We ran WC on rhombohedral NaN3 (initial space group R3m) and found that its energy relative to the R-3m structure is 0.00 meV/atom.

When TlInS2 (space group I4/mcm) is calculated with DFT (PBEsol), the energy relative to the R-3m structure is 28.35 meV/atom.